First-principles data

Crystal, Symmetry, Functional, Hole effective mass at 14° from [110] [m0], Hole effective mass at 16° from [101] [m0], Hole effective mass at 22° from [1−1−1] [m0]
ReInSr2N4, P-1, DFT (r2SCAN), 0.65, 1.9, 5.2